Computed values

Formula & Theory & Remark & Result \\
\hline
WSeS on MoSe2 & r²SCAN+rVV10 & - & binding energy per unit area 17.4 meV Å⁻²; interlayer distance 3.47 angstrom; dipole-induced potential step at the interface 0.0310 eV \\
PtSTe/WTe₂ bilayer & r²SCAN+rVV10 & - & binding energy per unit area 15.72 meV Å⁻²; interlayer distance 3.885 angstrom; dipole-induced potential step at the interface 0.019 eV \\
Mo0.5W0.5Se2 on WS2 & r²SCAN+rVV10 & - & binding energy per unit area 17.6 meV Å⁻²; interlayer distance 3.48 angstrom; dipole-induced potential step at the interface -0.0197 eV \\
MgAl2S4 on MoSi2N4 & r²SCAN+rVV10 & - & binding energy per unit area 16.3 meV Å⁻²; interlayer distance 3.37 angstrom \\
CdCl₂/HfSe₃ bilayer & r²SCAN+rVV10 & - & binding energy per unit area 11.7 meV Å⁻²; interlayer distance 3.48 angstrom; dipole-induced potential step at the interface -0.0288 eV \\
CdBr₂/PbBi₂Te₄ bilayer & r²SCAN+rVV10 & - & binding energy per unit area 10.7 meV Å⁻²; interlayer distance 3.64 angstrom; dipole-induced potential step at the interface -0.0425 eV \\
MgCl₂/ZrSe₃ bilayer & r²SCAN+rVV10 & - & binding energy per unit area 11.3 meV Å⁻²; interlayer distance 3.52 angstrom; dipole-induced potential step at the interface -0.0622 eV \\
WSTe/PtSSe bilayer & r²SCAN+rVV10 & - & binding energy per unit area 16.3 meV Å⁻²; interlayer distance 3.72 angstrom; dipole-induced potential step at the interface -0.146 eV \\
BiI₃/GeSe bilayer & r²SCAN+rVV10 & - & binding energy per unit area 13.66 meV Å⁻²; interlayer distance 3.51 angstrom; dipole-induced potential step at the interface -0.045 eV \\
HfS2 on BiI3 & r²SCAN+rVV10 & - & binding energy per unit area 10.8 meV Å⁻²; interlayer distance 3.55 angstrom; dipole-induced potential step at the interface 0.0666 eV \\
HfS₂/MoSeS bilayer & r²SCAN+rVV10 & - & binding energy per unit area 15.5 meV Å⁻²; interlayer distance 3.34 angstrom; dipole-induced potential step at the interface -0.00278 eV \\
Bi₂Se₃/SnS bilayer & r²SCAN+rVV10 & unreliable, as it has next to no gap & binding energy per unit area 17.72 meV Å⁻²; interlayer distance 3.231 angstrom; dipole-induced potential step at the interface 0.24 eV \\
PbO on SbI3 & r²SCAN+rVV10 & - & binding energy per unit area 9.73 meV Å⁻²; interlayer distance 3.77 angstrom; dipole-induced potential step at the interface -0.120 eV \\
In2Se3-oct on SiH & r²SCAN+rVV10 & unreliable, as it has next to no gap & binding energy per unit area 8.30 meV Å⁻²; interlayer distance 2.72 angstrom; dipole-induced potential step at the interface 0.205 eV \\
WTeS/In2Se3-oct bilayer & r²SCAN+rVV10 & - & binding energy per unit area 15.89 meV Å⁻²; interlayer distance 3.336 angstrom; dipole-induced potential step at the interface -0.207 eV \\
PbFI/MoTe₂ bilayer & r²SCAN+rVV10 & - & binding energy per unit area 12.67 meV Å⁻²; interlayer distance 3.867 angstrom \\
MoTe₂/InSe bilayer & r²SCAN+rVV10 & - & binding energy per unit area 14.11 meV Å⁻²; interlayer distance 3.722 angstrom; dipole-induced potential step at the interface -0.086 eV \\
BiTeI/GaS bilayer & r²SCAN+rVV10 & - & binding energy per unit area 11.2 meV Å⁻²; interlayer distance 3.61 angstrom; dipole-induced potential step at the interface 0.0146 eV \\
BiClTe/antimonene bilayer & r²SCAN+rVV10 & - & binding energy per unit area 11.5 meV Å⁻²; interlayer distance 3.75 angstrom; dipole-induced potential step at the interface -0.00546 eV \\
WSe₂/BiTeBr bilayer & r²SCAN+rVV10 & unreliable, as it has next to no gap & binding energy per unit area 12.7 meV Å⁻²; interlayer distance 3.49 angstrom; dipole-induced potential step at the interface -0.0520 eV \\
PdSe₂/WSe₂ bilayer & r²SCAN+rVV10 & - & binding energy per unit area 16.0 meV Å⁻²; interlayer distance 3.37 angstrom; dipole-induced potential step at the interface 0.0670 eV \\
ScOBr/Cu₂WS₄ bilayer & r²SCAN+rVV10 & - & binding energy per unit area 9.59 meV Å⁻²; interlayer distance 3.40 angstrom; dipole-induced potential step at the interface -0.0208 eV \\
SnSe₂/MoSTe bilayer & r²SCAN+rVV10 & unreliable, as it has next to no gap & binding energy per unit area 16.2 meV Å⁻²; interlayer distance 3.67 angstrom \\
GaS on ZrNBr & r²SCAN+rVV10 & - & binding energy per unit area 13.13 meV Å⁻²; interlayer distance 3.534 angstrom; dipole-induced potential step at the interface 0.027 eV \\